First-principles data

compound; space group; case; method; result
KAlSe2; I4/mcm; (001) plane strained biaxially by +2.4%; HSE06+BSE; "power reflection coefficient at 589 nm 16.94 %; refractive index at 589 nm 2.399"
Y2Ga6Al; P-3m1; -; r²SCAN; "resistivity at 300 K with current parallel to a 20 μΩ-cm; c-axis resistivity at 300 K 31 μΩ-cm"